TlBiF6 (space group R-3) | r²SCAN | cell volume V (hexagonal axes): 421.2 Å³ | number of formula units Z: 3
Ni-Cu-Be-Zn compound Ni5Cu2Be5Zn2 (space group P4mm, No. 99) | r²SCAN | volume of the conventional unit cell (Z = 1): 136.4 Å³
Zr2TlN (space group P63/mmc) | r²SCAN | unit cell volume (8 atoms): 141.5 Å³
lead hafnium zirconium oxide (Pb3HfZrO7) (space group I4mm, No. 107) | GGA-PBEsol | conventional cell volume: 359.3 Å³ | number of formula units Z: 2